Calculations on C16H10N2OS in P-1 with r2SCAN+rVV10 shifted to the HSE06 gap yield a n(589 nm) at 41° from c of 1.70, a refractive index n at 39° from [100] (λ = 589 nm) of 2.24 and a 589 nm refractive index along an indicatrix axis inclined at 32° to b of 2.29. Calculations on triclinic Ge$_2$B$_2$O$_5$ in P1, No. 1 with r2SCAN meta-GGA yield a frequency of the most intense IR-active phonon of 1318 cm^-1, an intensity of the strongest infrared line of 707 km/mol, a sum of IR intensities of 8880 km/mol and a largest ω$_{LO}$ among the polar modes of 1418 cm^-1.